Computed values

* delafossite AgInO2 (space group R-3m): revPBE+D3(BJ) volume of the unit cell (hexagonal axes, Z = 3) 178.4 Å³
* La2NiSn intermetallic (space group R3m): SOGGA11 (remark: doubtful: the cell isn't fully relaxed) volume of the unit cell (hexagonal axes) 296.5 Å³, number of formula units Z 3
* Sc4ZrTi6Mn5P8 (space group Cmm2): r2SCAN (remark: doubtful) volume of the unit cell (Z = 2) 735.2 Å³
* TiMoFe2As4 (titanium molybdenum iron arsenide) (space group Pm): HSE06 volume of the unit cell (8 atoms) 128.9 Å³
* ScBiO4 (scandium bismuth oxide) (space group Cmmm): LDA volume of the unit cell 151.9 Å³, number of formula units Z 2
* ScIr2Ga4 intermetallic (space group R-3m): vdW-DF3-opt2 volume of the unit cell (hexagonal axes, Z = 3) 338.4 Å³
* AuCu3-type YSn3 (space group Pm-3m): PET-MAD-S 1.6 (machine-learned potential) volume of the unit cell (Z = 1) 103.8 Å³
* Lu5Sn3 (space group P63/mcm): rVV10 volume of the unit cell (16 atoms) 426.7 Å³
* Sc2CuGa2 (space group P4/mbm): PET-OMat-S (machine-learned potential) volume of the unit cell 181.0 Å³, number of atoms in the cell 10, volume per atom 18.10 Å³
* SrPdSn3 intermetallic (space group Fmm2): rMS-RPBEl volume of the unit cell 529.6 Å³, number of atoms in the cell 20, volume per atom 26.48 Å³
* ilmenite-type MgGeO3 (space group R-3): rigid-ion Morse (force field) volume of the unit cell (hexagonal axes, 30 atoms) 297.7 Å³
* V7Fe3B8 (vanadium iron boride) (space group P6/mmm): PBE volume of the unit cell (Z = 1) 164.9 Å³
* GaCl3 (gallium chloride) (space group R-3): r²SCAN+rVV10 volume of the unit cell (hexagonal axes, 24 atoms) 546.0 Å³, volume per atom 22.75 Å³
* NiGe2 (nickel germanide) (space group C2/m): PBEsol volume of the unit cell 177.6 Å³, number of atoms in the cell 12, volume per atom 14.80 Å³
* SrRhAtO6 (space group P312): r2SCAN volume of the unit cell (9 atoms) 133.6 Å³
* SrNiHgGa2 intermetallic (space group P4/mmm): PBEsol volume of the unit cell 106.1 Å³, number of atoms in the cell 5
* perovskite NdRhO3 (space group Pnma): r2SCAN volume of the unit cell (20 atoms) 243.6 Å³
* Cs2PdZnBr6 (cesium palladium zinc bromide) (space group I4/mmm): PET-MAD-S 1.6 (machine-learned potential) volume of the unit cell (20 atoms) 649.0 Å³
* Ba2CaS3 (barium calcium sulfide) (space group Immm): r2SCAN volume of the unit cell 357.7 Å³, number of atoms in the cell 12
* Ba3Nb6Si4O26 (space group P31m): r2SCAN volume of the unit cell 551.5 Å³, number of atoms in the cell 39
* CsCl-type TiAu: r2SCAN volume of the unit cell 34.59 Å³, number of formula units Z 1
* RbYSe2 (rubidium yttrium selenide) (space group R3m): PBEsol volume of the unit cell (hexagonal axes, Z = 3) 356.7 Å³
* Zr6CoSn2 intermetallic (space group P-62m): r2SCAN volume of the unit cell (Z = 1) 192.7 Å³, volume per atom 21.41 Å³
* AgCuZnSiTe4 (space group I-4): HSE06+D3 volume of the unit cell (16 atoms) 431.5 Å³
* Co (space group Im-3m): r2SCAN volume of the unit cell 21.92 Å³, number of atoms in the cell 2
* TaGe (tantalum germanide) (space group P63/mmc): PBE volume of the unit cell (Z = 2) 68.14 Å³
* VAgGa intermetallic (space group P4/nmm): HSE12 volume of the unit cell 91.22 Å³, number of formula units Z 2
* MnSnBr6 (manganese tin bromide) (space group R-3): HISS volume of the unit cell (hexagonal axes, 24 atoms) 691.1 Å³
* RbMgBiBr6 (space group P312): PBEsol volume of the unit cell (Z = 1) 332.6 Å³
* NbC (space group P-6m2): rSCAN volume of the unit cell 22.98 Å³, number of atoms in the cell 2, volume per atom 11.49 Å³
* bcc Cr: PBE volume of the unit cell (2 atoms) 23.09 Å³
* TiTa2 intermetallic (space group I4/mmm): PET-MAD-S 1.6 (machine-learned potential) volume of the unit cell (6 atoms) 106.6 Å³, volume per atom 17.77 Å³